DFT results

CuP<sub>2</sub> (copper diphosphide) (space group P2<sub>1</sub>/c, No. 14) by r²SCAN -> ΔH<sub>f</sub> -0.2 eV/atom; vs measured: formation enthalpy = -29 kcal/mol (298 K)
C15 HfNi<sub>2</sub> by GGA-PBE -> ΔH<sub>f</sub> -0.5 eV/atom
AgI<sub>2</sub>Cl (space group Cmc2<sub>1</sub>, No. 36) by r2SCAN+rVV10 -> ΔH<sub>f</sub> -0.3 eV/atom
WOsSi (space group F-43m) by r2SCAN+rVV10 -> ΔH<sub>f</sub> -0.1 eV/atom
Nb<sub>5</sub>Sb<sub>4</sub> (space group I4/m, No. 87) by r²SCAN -> ΔH<sub>f</sub> -0.4 eV/atom
AsTeI (space group P3m1, No. 156) by r2SCAN+D4 -> ΔH<sub>f</sub> -0.1 eV/atom
Nb<sub>2</sub>TcBe (space group Fm-3m, No. 225) by r²SCAN -> ΔH<sub>f</sub> 0.0 eV/atom
Ca<sub>2</sub>Pb (dicalcium plumbide) (space group Pnma, No. 62) by r²SCAN -> ΔH<sub>f</sub> -0.7 eV/atom; vs measured: formation enthalpy = -215.48 kJ/mol (298 K)